Computed values

Task: estimate the r2SCAN result for ordered Hf0.5Zr1.5GeC (space group P3m1, No. 156).
Answer: Vzz at the Hf nucleus 3.21 ×10²¹ V/m², electric field gradient asymmetry η at the hafnium nucleus 0.00, absolute value of eQV_zz/h at the hafnium nucleus 262 MHz and frequency of the uppermost Hf NQR line 56.1 MHz

Q: What does r²SCAN+rVV10 give for C15H15BrN4 (space group P2_1/m, No. 11)?
A: The calculated minimum direct energy gap is 3.01 eV.

Q: What does vdW-DF-C09 give for ordered CBr0.5Cl0.5 (space group C2/c, No. 15) (remark: doubtful: it includes the strain energy of another functional's geometry)?
A: The E_form is -0.1 eV atom⁻¹.

Task: estimate the optB86b-vdW result for CaN2Cl2 (space group C2/m, No. 12) (remark: doubtful).
Answer: reciprocal of the direction-averaged inverse hole effective mass 4.304 m₀